Calculations on monoclinic Mo3O12Rb2Zr [C2/c, no. 15] with r2SCAN yield a volume of the unit cell of 1323 Å³ and a number of atoms in the cell of 72.
Calculations on monoclinic Cu2Pd6Sb [C2/m, no. 12] with r2SCAN yield a unit cell volume (18 atoms) of 268.2 Å³.
With PBEsol, we obtain for cubic Ru3Ta [Pm-3m, no. 221] a conventional cell volume of 57.28 Å³ and a number of formula units Z of 1.
Calculations on orthorhombic Mg2O4Zr [Pbam, no. 55] with PBEsol yield a unit-cell volume of 159.8 Å³ and a number of atoms in the cell of 14.
Calculations on tetragonal Al2CoCu [P4/mmm, no. 123] with SevenNet-0 (machine-learned potential) yield a unit cell volume (4 atoms) of 50.38 Å³ and a volume per atom of 12.59 Å³.
With r2SCAN, we obtain for LaCo3Ga4 [P4/mmm] a cell volume V of 131.5 Å³ and a number of atoms in the cell of 8.
Calculations on monoclinic S5SrZn4 [C2/m, no. 12] with MACE-MPA-0 (machine-learned potential) yield a unit cell volume of 388.1 Å³, a number of formula units Z of 2 and a volume per atom of 19.40 Å³.
Calculations on monoclinic F7MoSr [P21, no. 4] with r²SCAN+U yield a unit cell volume of 232.6 Å³ and a number of atoms in the cell of 18.
With MACE-MPA-0 (machine-learned potential), we obtain for tetragonal LiPt2Ti [P4/mmm, no. 123] a unit cell volume of 58.47 Å³, a number of atoms in the cell of 4 and a volume per atom of 14.62 Å³.
Calculations on Zr3Pt2CuAl3 [P-62m] with r2SCAN yield a volume of the unit cell (9 atoms) of 156.4 Å³.
With PET-MAD-S 1.6 (machine-learned potential), we obtain for delafossite AgAlO2 [R-3m] a unit-cell volume (hexagonal axes, 12 atoms) of 132.3 Å³ and a volume per atom of 11.02 Å³.
With HSE06+D3, we obtain for rhombohedral Bi2STe2 [R-3m, no. 166] a unit cell volume (hexagonal axes) of 442.5 Å³ and a number of atoms in the cell of 15.